Simulation summary

We ran vdW-DF3-opt2 on monoclinic IrTlOCl$_4$ in No. 12 and found that its exfoliation energy normalised by in-plane area is 18.7 meV/Å^2, its isolated-layer ionization energy IE (work function if metallic) is 6.86 eV, its net sheet magnetisation of a free-standing layer is 0 μB per nm², its computed bandgap difference ΔE$_g$ (isolated layer minus bulk crystal) is 0.00 eV and its ΔE$_{vac}$ across an isolated layer is 0.00 eV.
We ran r²SCAN+rVV10 on BiPoF in P3m1 and found that its exfoliation energy normalised by in-plane area is 23.6 meV/Å^2.
When CrCl2 in C2/m is calculated with r²SCAN+rVV10, the exfoliation energy normalised by in-plane area is 12.5 meV/Å^2.
When orthorhombic ScTe$_5$ in No. 63 is calculated with r²SCAN+rVV10, the exfoliation energy normalised by in-plane area is 17.2 meV/Å^2.
When monoclinic YCI in No. 12 is calculated with r²SCAN+rVV10, the exfoliation energy normalised by in-plane area is 15.0 meV/Å^2.
We ran r²SCAN+rVV10 on AgNbCl6 in C2 (orbitals: Ag Cl Nb) and found that its exfoliation energy normalised by in-plane area is 11.6 meV/Å^2, its Ag s-orbital character of the VBM in the freestanding monolayer is 0.0 %, its Ag d character at the valence band maximum of the free-standing monolayer is 47 %, its Cl s-orbital character of the VBM in the freestanding monolayer is 0.0 %, its Cl p-projected share of the highest occupied states of the isolated monolayer is 49 % and its Nb s-orbital character of the VBM in the freestanding monolayer is 0.0 %.
We ran vdW-DF-cx on ZrTiS6 in Pm and found that its exfoliation energy normalised by in-plane area is 22.9 meV/Å^2.
When monoclinic Li$_2$(HF)$_2$(HF$_2$)$_2$·H$_2$O in No. 5 (orbitals: F H Li O) is calculated with r²SCAN+rVV10, the exfoliation energy normalised by in-plane area is 8.0 meV/Å^2, the F s-orbital character of the VBM in the freestanding monolayer is 0.0 %, the F p-projected share of the highest occupied states of the isolated monolayer is 15 %, the H s-orbital character of the VBM in the freestanding monolayer is 0.0 %, the Li s-orbital character of the VBM in the freestanding monolayer is 1 % and the O s-orbital character of the VBM in the freestanding monolayer is 0.0 %.